Computed values

According to r2SCAN, a sheet of Ge4Se3S (remark: doubtful: it includes the strain energy of another functional's geometry) has an alloy formation energy referenced to the corresponding GeSe and GeS sheets of 2.281 meV/atom.